Simulation summary

* cubic diamond (C), +2% biaxial strain in the (001) plane: DFT-LDA conduction-band effective mass 0.40 m_0; vs experimental value: unstrained C (diamond, Fd-3m): electron mass 0.386 m_e (single crystal, conductivity, time-resolved cyclotron resonance)
* fluorite CaF₂, at 4 GPa: r2SCAN meta-GGA conduction-band effective mass 0.57 m_0
* BaCd₂Sb₂ (P3̄m1, No. 164): r2SCAN+rVV10 conduction-band effective mass 0.12 m_0
* CsNbO₃ (Amm2, No. 38): TPSS conduction-band effective mass 1.06 m_0
* Pb2LaTaO6 (C2/m): DFT (PBE) conduction-band effective mass 0.36 m_0
* VCoSi (F4̄3m, No. 216): DFT (PBEsol) conduction-band effective mass 0.33 m_0
* LuVSe₄ (I4₁/amd, No. 141): r2SCAN meta-GGA conduction-band effective mass 0.55 m_0
* cristobalite-type BAsO₄, at 9 GPa: r2SCAN meta-GGA conduction-band effective mass 0.61 m_0
* KSnP (P6₃mc, No. 186): DFT-LDA conduction-band effective mass 0.31 m_0
* La₂O₂Te (I4/mmm, No. 139), +4.5% biaxial strain in the (001) plane: DFT (PBE) (remark: doubtful) conduction-band effective mass 1.79 m_0
* zincblende InP (F4̄3m, No. 216), -2.25% uniaxial strain along [001], other dimensions held: PBE+D3 conduction-band effective mass 0.06 m_0; vs experimental value: unstrained InP (zincblende, F-43m): electron mass 0.077 m_e (300 K)
* NaO₃Br (R3m, No. 160): r2SCAN meta-GGA conduction-band effective mass 0.63 m_0
* Cd2SSe (P-4m2), +2% uniaxial strain along [001], other dimensions held: WC conduction-band effective mass 0.07 m_0
* Ba₂WTeO₈ (I4̄, No. 82): TPSS conduction-band effective mass 0.98 m_0
* rutile SnO2 (P42/mnm), at 4 GPa: GLLB-SC conduction-band effective mass 0.26 m_0; vs experimental value: SnO2 (P42/mnm) at ambient pressure: electron mass 0.3 m_e (density-of-states)
* BaCaHf₂O₆ (Pm, No. 6): r2SCAN meta-GGA conduction-band effective mass 0.58 m_0
* Cs₃AuSn₄ (Pmmn, No. 59): r2SCAN+rVV10 conduction-band effective mass 0.62 m_0
* TiGeSi₂O₈ (P3m1, No. 156): r2SCAN meta-GGA (remark: doubtful) conduction-band effective mass 4.88 m_0
* KLuCdPo3 (Cmcm): r2SCAN+rVV10 conduction-band effective mass 0.19 m_0
* Ag2SiO3 (Cmcm): DFT (PBEsol) conduction-band effective mass 0.67 m_0
* zinc-blende AlP (F-43m): DFT (PBEsol) conduction-band effective mass 0.32 m_0
* BeTe (F4̄3m, No. 216): WC conduction-band effective mass 0.34 m_0
* Cu4IBr3 (P-43m): GFN1-xTB (tight binding) conduction-band effective mass 0.28 m_0
* YAlN2 (P3m1): DFT (PBEsol) conduction-band effective mass 0.25 m_0